titanium ruthenium boride (TiRu3B2) [P63/mcm] | DFT-r2SCAN | unit cell volume 144.8 Å³ | number of atoms in the cell 12 | volume per atom 12.07 Å³
wurtz-kesterite Li2ZnGeSe4 | HSEsol | unit cell volume 365.6 Å³ | number of formula units Z 2
Cs2NaAsI6 [Fm-3m] | r²SCAN+rVV10 | unit cell volume 1662 Å³ | number of formula units Z 4
YLaTaNbO8 [P2] | MACE-MPA-0 (machine-learned potential) | unit cell volume (12 atoms) 160.9 Å³ | volume per atom 13.41 Å³
Na2SrCdAs2 [Pmc21] | r²SCAN+rVV10 | unit cell volume 295.8 Å³ | number of formula units Z 2
calcium copper antimonide (Ca2Cu6Sb5) [I4/mmm] | DFT-r2SCAN | unit cell volume 546.5 Å³ | number of atoms in the cell 26
Na3VB6O13 [P212121] | r²SCANh | unit cell volume 966.0 Å³ | number of formula units Z 4
Si2As3PO14 [P1] | DFT-PBE | unit cell volume (20 atoms) 215.2 Å³ | volume per atom 10.76 Å³
Pb2Zn2Se3Te [Pm] | vdW-DF | unit cell volume (8 atoms) 257.3 Å³
rubidium tetrafluoroberyllate [Pnma] | DFT-r2SCAN | unit cell volume (28 atoms) 455.6 Å³ | volume per atom 16.27 Å³
titanium nickel germanide (TiNiGe) [P-6m2] | SevenNet-0 (machine-learned potential) | unit cell volume (Z = 1) 40.73 Å³ | volume per atom 13.58 Å³
In2Te3 [Imm2] | DFT-PBEsol | unit cell volume 350.1 Å³ | number of formula units Z 2 | volume per atom 35.01 Å³
scandium platinum telluride (Sc5Pt26Te10) [P2/m] | DFT-r2SCAN | unit cell volume 915.1 Å³ | number of formula units Z 1
potassium holmium neptunium sulfide (K3Ho3NpS8) [R-3m] | r²SCAN+rVV10 | unit cell volume (hexagonal axes) 1210 Å³ | number of atoms in the cell 45
potassium chromium sulfide (KCr21S36) [P-3m1] | DFT-r2SCAN | unit cell volume (58 atoms) 1218 Å³
hafnium vanadium oxide (HfV2O5) [P21/c] | r²SCAN+U | unit cell volume (64 atoms) 684.8 Å³